| Crystal | Space group | System | Functional | Remark | Result |
|---|---|---|---|---|---|
| Na3Co(BO3)2 | P-1 | - | DFT (r2SCAN) | - | density 3.29 g cm⁻³; energy relative to competing phases 94 meV/atom; atomization energy per atom 5.17 eV atom⁻¹ |
| Np3Ir2Ga9 | Imm2 | - | DFT (r2SCAN) | - | density 10.87 g cm⁻³; energy relative to competing phases 42 meV/atom; atomization energy per atom 4.34 eV atom⁻¹; DOS at the Fermi level 0.34 per eV per atom |
| Mn3W2Br12 | C2/m | element: W | PBEsol+U+V (U and V by linear response) | - | largest atomic magnetic moment from PBEsol+U+V 4.57 μ_B |
| CsTiF4 | Cmmm | - | DFT (r2SCAN) | the magnetic order is undecided | net magnetic moment μ 0.00 μB per atom |
| Ba2ZrO3F2 | I-4m2 | - | derived from perturbation theory for the dielectric response (r²SCAN) | - | maximum principal refractive index n_max 1.93; maximum principal-axis Born charge Z* for Zr 6.29 e |
| RaBaCu4As4 | P4/mmm | - | r²SCAN, for the best-conducting or the mean polarisation | - | ħω_p of the lowest plasmon (most conductive polarisation or polarisation average) 13.04 eV |
| Li2TiSiO5 | C2/c | - | DFT (r2SCAN) | - | net magnetic moment μ 0.00 μB per atom |
| Mg4H(BH4)7 | C2 | - | DFT (r2SCAN) | - | density 0.56 g cm⁻³; energy relative to competing phases 5 meV/atom; atomization energy per atom 3.20 eV atom⁻¹ |
| ScTiB2Cl2 | P3m1 | wavelength: 633, thickness: 10 | PBEsol, from the optical spectrum | - | ω_p,intra 2.91 eV |
| Lu2Ir2Ga | Immm | - | r²SCAN+rVV10 | - | formation energy per atom -0.97 eV atom⁻¹ |
| CsTlCu2Se2 | P4mm | - | DFT (r2SCAN) | - | formation energy per atom -0.54 eV atom⁻¹ |
| Li2YSbS4 | C2 | - | hybrid DFT (HSE06) | - | calculated VBM–CBM gap 1.34 eV |
| EuAl2C2 | P-3m1 | - | DFT-PBE | - | density 5.60 g cm⁻³; energy relative to competing phases 46 meV/atom; atomization energy per atom 5.11 eV atom⁻¹; DOS at the Fermi level 0.44 per eV per atom |
| Ca2LuAgSe4 | Cmmm | - | r²SCAN+rVV10 | - | volume per atom 24.4 Å^3/atom |
| Sr3FeN3 | P63/m | - | PBEsol+DMFT at 600 K | - | share of the density of states projected onto magnetic ions at the poorer gap edge in dynamical mean-field theory (0 if there is no gap or a wide band sets it) 0.0 %; DMFT lasting moment m averaged over the Fe sites 2.2 μ_B |
| InGaSe3 | R3m | 2D sheet, 1 layer thick | PBE+D4 | - | cleavage energy 0.38 J/m² |